Computed values

r²SCAN run on CaIr2Si2 in I4/mmm finished: bulk modulus = 152 GPa
r²SCAN run on VCr2Rh9 in P4/mmm, tetragonal finished: bulk modulus = 241 GPa
r²SCAN run on NdMn4Al8 in I4/mmm finished: bulk modulus = 93 GPa
r²SCAN run on ZnTa2O6 in P4_2/mnm, tetragonal finished: bulk modulus = 207 GPa
r²SCAN run on Ti3VMoC5 in Cm, monoclinic finished: bulk modulus = 294 GPa
r²SCAN run on Ta12P7 in P-6, hexagonal finished: bulk modulus = 232 GPa
r2SCAN+rVV10 run on BaSrPdZn in R3m, rhombohedral finished: bulk modulus = 24 GPa
r²SCAN run on ZrRuCoGa in F-43m, cubic finished: bulk modulus = 196 GPa
r²SCAN run on Ti5AlGe3 in P6_3/mcm, hexagonal finished: bulk modulus = 135 GPa
r²SCAN run on Y3NbAl8 in R3m, rhombohedral finished: bulk modulus = 98 GPa
r²SCAN run on ScS in P6_3/mmc, hexagonal finished: bulk modulus = 107 GPa
GGA-PBEsol run on ordered Cs0.75Rb0.25F in Im-3m, cubic finished: bulk modulus = 32 GPa
GGA-PBEsol run on BaSrHgSn in F-43m, cubic finished: bulk modulus = 32 GPa
r²SCAN run on La3FeO6 in Cmc21 finished: bulk modulus = 123 GPa
r2SCAN+rVV10 run on Mg2Al2Se5 in P-3m1, trigonal finished: bulk modulus = 40 GPa
r2SCAN+rVV10 run on La5BiTe4 in I4/mmm finished: bulk modulus = 59 GPa